DFT results

* V$_3$Ir$_2$Pt (P4/mmm): r2SCAN density of states at the Fermi level with spin-orbit coupling 0.90 per eV per atom, binding energy per atom relative to free atoms (SOC included) 5.89 eV per atom
* GaAl$_2$BN$_4$ (I$\bar{4}$), -2% biaxial strain in the (001) plane: r2SCAN V/N 9.2 A^3/atom
* Mn3O2(BO3) (Pbam): r²SCAN+U mean-field ordering temperature 593 K, Weiss temperature θ$_W$ 18 K
* CdInSbSe (R3m): r2SCAN single-crystal elastic constant C44 16.74 GPa, Hill-averaged Poisson ratio 0.315, speed of sound (longitudinal, polycrystalline) 3.609 km s⁻¹, transverse sound velocity v$_t$ of the polycrystalline aggregate 1.874 km s⁻¹, Debye temperature from elastic wave velocities 196.2 K
* SrCo3Si2 (P6/mmm): r2SCAN (remark: metallic, and in good metals electrons carry most of the heat) Pugh's ductility index (B/G) 1.65, longitudinal elastic wave velocity (v$_l$) 6.49 km s⁻¹, transverse speed of sound 3.76 km s⁻¹, mean sound velocity v$_m$ 4.17 km s⁻¹, Debye characteristic temperature 512 K, minimum lattice thermal conductivity 1.3 W/m·K
* La2MoO6 (I41/acd), electrons: r²SCAN + spin-orbit coupling highest power factor normalised by the relaxation time at room temperature 7.3 ×10¹⁰ W/(m K² s), highest power factor normalised by the relaxation time at 600 K 11 ×10¹⁰ W/(m K² s), highest power factor normalised by the relaxation time at 900 K 14 ×10¹⁰ W/(m K² s)
* Pb₄Cu₄TeSSe₄ (P1̄), same cell size and shape as Ba₄Cu₄TeSSe₄: HSE06 calculated band gap 0.55 eV
* Cs$_2$CuBrCl$_6$ (I4/mmm): r2SCAN ΔH$_f$ -1.24 eV per atom
* Mn$_4$Co$_8$Ge$_3$Si (R$\bar{3}$m): r2SCAN free-carrier plasma frequency 4.45 eV, RMS Fermi velocity 5.43 ×10⁵ m/s, product of electrical resistivity ρ and carrier mean free path λ 14.3 ×10⁻¹⁶ Ω m², lowest plasma frequency ω$_p$ 4.14 eV, maximum plasma frequency 4.59 eV, best-axis ρλ 13.4 ×10⁻¹⁶ Ω m²
* BaPbSnO4 (Cmcm): HSE06 (remark: without LO-TO splitting) highest Γ-point phonon frequency 752 cm⁻¹
* W$_3$GaC$_2$ (P6$_3$/mmc), at 4 GPa: r2SCAN density of states within about 0.4 eV of the Fermi energy 0.581 states/eV per atom
* SrSn(PO$_4$)$_2$ (C2/c), point defect $\mathrm{O_{i}}$: r²SCAN with HSE06 band edges trap level E$_t$ − E$_v$ (2-/-) 4.06 eV, trap depth E$_c$ − E$_t$ (2-/-) 1.76 eV
* Pb(AsF$_6$)$_2$ (P$\bar{4}$m2): r²SCAN+rVV10 energy cost of exfoliation per unit area (ΔE$_{exf}$) 9.0 meV/Å^2, E$_{exf}$ 18 meV atom⁻¹, monolayer ionization energy 10.57 eV
* BiCrF$_6$ (R$\bar{3}$): r²SCAN+U modulus of rigidity 19.8 GPa, Young's modulus (Y) 44.5 GPa, Poisson's coefficient ν 0.12, density ρ 5.32 g/cm³, bulk modulus B 16.5 GPa, universal elastic anisotropy index 6.2
* Ba$_2$Sr$_3$Ta$_4$O$_{15}$ (P3m1): HSE06 calculated band gap 4.55 eV
* CsRhSe$_2$ (R$\bar{3}$m): WC calculated lowest direct band-gap energy E$_{dir}$ 0.888 eV
* α-Cu2P2O7 (C2/c), at 300 K: r2SCAN median heat-carrier speed 2.8 km s⁻¹
* Ta$_5$NbRh$_2$ (P$\bar{4}$m2), point defect $\mathrm{V_{Ta}}^{×}$ (site 2 of 2), 32-atom cell: r²SCAN+D3(BJ) density of states within about 0.4 eV of the Fermi energy 0.686 states/eV per atom
* cementite (Fe3C) (Pnma), (111) surface: r2SCAN surface formation energy 2.25 J/m2
* Cs$_2$Mg$_2$PSb (P4mm): vdW-DF-C09 calculated band gap 0.99 eV
* Gd5Bi3 (P63/mcm): r²SCAN+rVV10 ΔH$_f$ -0.91 eV per atom
* Nb2 S1 Se1 Te2 (P3m1, #156), ordering with P3m1 symmetry, 4% of pairs unlike: HSE06+D3(BJ) density of states within about 0.4 eV of the Fermi energy 0.593 states/eV per atom
* BaPt$_4$Sb$_6$ (C2/c): r²SCAN+rVV10 mean atoms-in-molecules (AIM) charge on Ba 1.42 e, mean atoms-in-molecules (AIM) charge on Pt -0.92 e, mean atoms-in-molecules (AIM) charge on Sb 0.38 e
* Mg$_4$CdS$_5$ (P3m1), at 300 K: r2SCAN lattice thermal conductivity along the a axis 18 W/m·K, lattice thermal conductivity κ$_l$ in the b direction 18 W/m·K, c-axis phonon thermal conductivity k$_{ph}$ 3.6 W/m·K
* Re$_2$CoAl$_3$ (P4/mmm): HISS V/N 12.9 A^3/atom
* ilmenite-type ZnGeO$_3$ (R$\bar{3}$): AFQMC on cohesion (against r²SCAN) cohesive energy correction ΔE$_{coh}$ from AFQMC 0.02 eV per atom
* Ni$_7$B$_3$ (P6$_3$mc), point defect $\mathrm{H_{i}}$: r2SCAN binding energy for single-H insertion -0.15 eV, relaxation volume Ω$_{rel}$ of an interstitial hydrogen atom 3.1 Å³, ΔM$_{tot}$ of the cell on adding one H atom 0.00 Bohr magnetons
* IrCoCuAl$_3$ (P4mm): LAK magnetization M 0.09 Bohr magnetons per atom
* SrAuNiBiSb (P4/nmm): SG4 calculated band gap 0.00 eV
* YMn₂B₂ (No. 139): rVV10 density of states within about 0.2 eV of the Fermi energy 0.627 states/eV per atom, spin polarization P close to the Fermi level 33.88 %, maximum local spin moment 0.831 Bohr magnetons
* half-Heusler YPdBi (F-43m), Sn on Bi's site: r²SCAN with HSE06 band edges (remark: Its formation energy is below zero at every Fermi level, so either the crystal takes up this defect in bulk, or a competing phase that would limit it isn't listed) trap level E$_t$ − E$_v$ (-/0) 0.01 eV, trap depth E$_c$ − E$_t$ (-/0) 0.30 eV
* Sr$_3$Co$_4$Sn$_4$ (I$\bar{4}$3m): r2SCAN R at λ = 450 nm 47 %, R at λ = 550 nm 47 %, R at λ = 633 nm 53 %, R at λ = 650 nm 54 %